Simulation summary

formula	symmetry	method	magnetic moment [μB per formula unit]
WTi$_{2}$Si$_{6}$	C222, No. 21	DFT-PBEsol	0.00